PtH<sub>2</sub>Cl<sub>6</sub> in #15 by r²SCAN+rVV10 => calculated band gap 1.8 eV
Lu<sub>6</sub>P<sub>2</sub>SbAs<sub>3</sub> in #8 by HSE06 => calculated band gap 0.0 eV